Computed values

MACE-MPA-0 (machine-learned potential) predicts that tetragonal GaPt2Sc [P4/mmm, No. 123] has a minimum optical phonon frequency ω_min at the Γ point (imaginary modes negative) of 74.11 cm-1. r2SCAN+rVV10 gives tetragonal ScCsO2 [P4/nmm, No. 129] a total magnetic moment per atom of 0.00 μB per atom. r²SCAN predicts that tetragonal Zn2Rh3Ru [P4/mmm, No. 123] has a plasma frequency of 5.49 eV, a root mean square (RMS) electron velocity on the Fermi surface of 5.14 ×10⁵ m/s, an electrical resistivity times electron MFP of 8.87 ×10⁻¹⁶ Ω m², a minimum plasma frequency of 3.86 eV, a maximum plasma frequency of 6.15 eV and a product of resistivity and electron mean free path along the most favourable axis of 7.08 ×10⁻¹⁶ Ω m². r²SCAN gives trigonal Ti3HfC2Sb2 [P3m1, No. 156] a plasma frequency of 4.69 eV, a root mean square (RMS) electron velocity on the Fermi surface of 4.61 ×10⁵ m/s, an electrical resistivity times electron MFP of 10.8 ×10⁻¹⁶ Ω m², a minimum plasma frequency of 3.49 eV, a maximum plasma frequency of 5.19 eV and a product of resistivity and electron mean free path along the most favourable axis of 8.76 ×10⁻¹⁶ Ω m². r2SCAN with spin–orbit coupling predicts that monoclinic C16H15N3O2 [Cc, No. 9] has an E_g (r2SCAN+SOC) of 2.83 eV. r²SCAN gives tetragonal Ga8CoSc2 [P4/mmm, No. 123] an electronic DOS at the Fermi energy of 0.32 per eV per atom. r²SCAN predicts that the monoclinic RhPtCa2O6(010) surface [C2/m, No. 12] (terminated by RhPtCa2O6 over RhPtCa2O6) has a perpendicular relaxation of the outermost calcium atoms away from the slab's central plane of 0.03 Å, a perpendicular relaxation of the outermost platinum atoms away from the slab's central plane of 0.22 Å and a perpendicular relaxation of the outermost rhodium atoms away from the slab's central plane of -0.15 Å. r²SCAN gives orthorhombic Ag4Ca2Sr [Immm, No. 71] a real part of the dielectric constant at a wavelength of 633 nm of -10 and an imaginary dielectric function ε_2(633 nm) of 9.9. r2SCAN+rVV10 predicts that triclinic C28H28Br2N4O10Zn [P-1, No. 2] has a splitting of the top two valence bands of 0.35 eV. r²SCAN gives rhombohedral MgGa2SiB4O12 [R-3, No. 148] a volume per atom of 8.5 Å3/atom. r2SCAN with spin–orbit coupling predicts that free holes in rhombohedral In4CdAs4Se [R3m, No. 160] (remark: The undoped crystal's own electrons and holes change the coefficient by 10 μV/K or more up to 10¹⁸ per cm³ at 300 K, up to 10¹⁹ at 600 K and up to 10²⁰ at 900 K, and the second set's often at heavier doping and lower temperature too. Those values, of which some even have their sign reversed, hang on the gap, and on giving electrons and holes the same relaxation time. r2SCAN usually makes a gap too narrow. HSE06 gives these bands a gap of 0.35 eV) has a Seebeck coefficient S at room temperature and doping concentration 1e+18 cm⁻³ of 144 uV/K, a Seebeck coefficient S at room temperature and doping concentration 1e+20 cm⁻³ of 70 uV/K and a Seebeck coefficient S at room temperature and doping concentration 1e+21 cm⁻³ of 39 uV/K. HSE gives CdGa4Bi4Te [R3m] a theoretical energy gap of 0.00 eV. r²SCAN predicts that orthorhombic Au2V [Immm, No. 71] (at 600 K) (remark: metallic, and in good metals electrons carry most of the heat; by PBEsol, their part is 18 W/(m K) at 300 K; the lattice part leaves out scattering by electrons, so may be too high) has a phonon thermal conductivity along the a axis of 2.7 W/(m·K), a b-direction phonon thermal conductivity k_ph of 3.2 W/(m·K) and a c-axis lattice thermal conductivity of 3.3 W/(m·K). r²SCAN predicts that tetragonal NbTa9O25 [I-4, No. 82] has a phonon cutoff frequency of 1059 cm-1, an average phonon frequency of 372 cm-1, a θ_D (from mean phonon frequency) of 713 K, a phonon zero-point energy E_ZP of 69.2 meV per atom and a specific heat at constant volume at 298 K of 0.310 J g⁻¹ K⁻¹. BEEF-vdW predicts that tetragonal In2Cu [P4/mmm, No. 123] (remark: without LO-TO splitting) has a top zone-centre optical mode of 156 cm-1. r2SCAN+rVV10 gives Fm-3m TiN(100) on I-42d MgGeP2(101) (remark: this method failed a lab check: work of separation) an interface separation energy of 1.03 J/m^2. r2SCAN with spin–orbit coupling gives RbZnPO4 [P21] a spin splitting ΔE_VB of 0.00 meV and a spin-splitting energy ΔE (CB) of 0.00 meV. r2SCAN+U gives cubic MnBiBa2O6 [Fm-3m, No. 225] a reflectance at 450 nm of 17 %, a reflectance at 550 nm of 28 %, a reflectance at 633 nm of 29 % and a reflectance at 650 nm of 27 %. r2SCAN+rVV10 predicts that a WS2/Bi2Se3 heterobilayer has an interface binding energy of 15.4 meV/Å², a vdW gap width of 3.37 Å and an interface dipole Δ of -0.0409 eV. rev-vdW-DF2 predicts that the monoclinic Al2GaInO6(001) surface [C2/c, No. 15] (10.4 Å film) has a theoretical direct band gap of 1.680 eV. r2SCAN+U predicts that triclinic V3InO8 [P1, No. 1] has an E_hull of 88 meV per atom and a density of 4.41 g cm⁻³. r2SCAN+rVV10 predicts that orthorhombic CrSCl [Pmmn, No. 59] has a first-neighbor distance r(Cr–Cl) of 2.36 Å and a first-neighbor distance r(Cr–S) of 2.38 Å. r2SCAN+rVV10 predicts that orthorhombic CuBi2BaS4 [Cmcm, No. 63] has an unscreened Drude plasma frequency ħω_p of 2.36 eV, a minimum principal-axis bare plasma energy ħω_p,min of 0.37 eV, a position of the lowest plasmon resonance of 1.23 eV, an interband threshold energy E_ib of 0.46 eV, a transparency window width above the plasmon energy of 0.04 eV and a solar absorptivity of the opaque material of 61 %. PET-OMAD-S (machine-learned potential) predicts that orthorhombic BiAuKCs [Ama2, No. 40] has a ΔH_f of -0.39 eV atom⁻¹. rVV10 predicts that monoclinic ScBi3S3Te3 [Pm, No. 6] has a minimum optical phonon frequency ω_min at the Γ point (imaginary modes negative) of 37.68 cm-1. r²SCAN predicts that tetragonal Al2CuIr2VTi2 [P-4m2, No. 115] has a real part of the dielectric constant at a wavelength of 633 nm of 15 and an imaginary dielectric function ε_2(633 nm) of 21. BEEF-vdW gives SrIrGe2 [R-3m] a D(E) averaged from about 0.2 eV below to about 0.2 eV above E_F of 0.620 states/eV per atom and a mean Fermi speed of 3.981 10⁵ m/s. the study of adsorption in BEEF-vdW (on RPBE's structures) gives the (112) surface of TiAl2Si [I-4m2] a BEEF-vdW ensemble uncertainty in the H adsorption energy of 0.09 eV, a BEEF-vdW ensemble uncertainty in the N adsorption energy of 0.39 eV and a BEEF-vdW error estimate for the adsorption energy of hydrogen relative to that of nitrogen of 0.32 eV. r2SCAN with HSE06's shift gives arsenic-tellurium-selenium-sulfur glass (16 at.% As, 10 at.% Te, 48 at.% Se and 26 at.% S) (remark: a learned potential made the glass) a refractive index (1550 nm) of 2.771. r2SCAN+rVV10 predicts that tetragonal Cd2Rb3Br7 [I4/mmm, No. 139] has a ΔH_f of -1.52 eV atom⁻¹. r2SCAN with HSE06 band edges predicts that a substitutional Ce impurity at the Lu site (Ce_Lu) in orthorhombic Lu2BaO4 [Pnma, No. 62] (site 4c at 0.07 0.25 0.39) (remark: further charges may be stable) has an unpaired electron count at charge +1 of 0.00 and an unpaired electron count at charge 0 of 1. r2SCAN+rVV10 shifted to the HSE06 gap predicts that monoclinic UPb2K2S6 [C2/m, No. 12] has a n(0) of 2.45, an electronic contribution to the dielectric constant of 6.02, a refractive index at a wavelength of 589 nm of 2.72, a static electronic birefringence of 0.349, a birefringence (λ = 589 nm) of 0.555 and a direct-transition absorption onset at α = 1 × 10⁴ cm⁻¹ of 2.55 eV.